Simulation summary

r2SCAN gives ErMoO4 in P4/nmm a volume of the unit cell (12 atoms) of 156.0 Å³ and a volume per atom of 13.00 Å³.
r2SCAN gives L21 ScCo$_{2}$Ge a unit cell volume (Z = 4) of 210.6 Å³.
r2SCAN gives tetragonal SrNbWTe$_{5}$ in #125 a volume of the conventional unit cell (Z = 2) of 477.6 Å³.
LDA gives 1T-GeTe2 in P-3m1 a unit cell volume (Z = 1) of 77.95 Å³.
r²SCAN+rVV10 predicts that monoclinic Hf(SeO$_{3}$)$_{2}$ in #14 has a conventional cell volume (Z = 2) of 279.0 Å³ and a volume per atom of 15.50 Å³.
r2SCAN predicts that orthorhombic Li$_{7}$Ca$_{2}$CuN$_{4}$ in #44 has a conventional cell volume (Z = 2) of 354.5 Å³ and a volume per atom of 12.66 Å³.
GAM predicts that triclinic Cu$_{3}$AgHg$_{2}$Sn$_{2}$S$_{4}$Se$_{4}$ in #1 has a volume of the unit cell of 417.6 Å³ and a number of formula units Z of 1.
MACE-MPA-0 (machine-learned potential) gives Sn5PbCd2Se2Te6 in Fmmm a cell volume V (64 atoms) of 1971 Å³.
PBE predicts that tetragonal KBiTi$_{2}$O$_{6}$ in #121 has a unit cell volume (Z = 2) of 242.7 Å³ and a volume per atom of 12.14 Å³.
HSE06 gives orthorhombic TiRh in #63 a conventional cell volume of 233.5 Å³ and a number of formula units Z of 8.
PBEsol gives monoclinic Ag$_{5}$AlF$_{8}$ in #12 a unit cell volume of 410.3 Å³, a number of atoms in the cell of 28 and a volume per atom of 14.65 Å³.
PBEsol gives tetragonal Pb$_{2}$ZrTiO$_{6}$ in #107 a unit cell volume (20 atoms) of 266.6 Å³ and a volume per atom of 13.33 Å³.
PBEsol gives monoclinic ordered Ta$_{0.5}$Nb$_{0.5}$P in #7 a volume of the unit cell (8 atoms) of 124.0 Å³ and a volume per atom of 15.50 Å³.
AM05 predicts that tetragonal ThBiTe in #129 has a cell volume of 181.0 Å³ and a number of formula units Z of 2.
PET-OMat-S (machine-learned potential) predicts that full-Heusler Co$_{2}$FeSi has a unit cell volume (16 atoms) of 177.3 Å³.
r2SCAN predicts that tetragonal AcPb$_{2}$Bi in #123 has a unit cell volume (Z = 1) of 130.6 Å³.
vdW-DF2 predicts that hexagonal CaHgAs in #194 has a unit cell volume of 166.1 Å³ and a number of atoms in the cell of 6.
r²SCAN+rVV10 gives cubic Rb$_{2}$GeCl$_{6}$ in #225 a cell volume V (Z = 4) of 947.2 Å³ and a volume per atom of 26.31 Å³.
PBEsol gives tetragonal FeNi$_{3}$ in #123 a unit-cell volume of 42.25 Å³ and a number of formula units Z of 1.
PBEsol predicts that hexagonal Mg$_{3}$PtGa$_{3}$Ge$_{2}$ in #189 has a volume of the unit cell (9 atoms) of 157.8 Å³.
r2SCAN predicts that trigonal MgBe$_{2}$N$_{2}$ in #164 has a volume of the unit cell of 37.86 Å³ and a number of atoms in the cell of 5.
revTPSS gives cubic RbCdIrH$_{6}$ in #216 a unit cell volume (36 atoms) of 414.9 Å³ and a volume per atom of 11.52 Å³.
GFN1-xTB (tight binding) predicts that wurtzite GaAs has a volume of the conventional unit cell of 96.30 Å³ and a number of atoms in the cell of 4.
r2SCAN predicts that ScW3Re2B4 in Pmmm has a unit cell volume of 230.4 Å³ and a number of atoms in the cell of 20.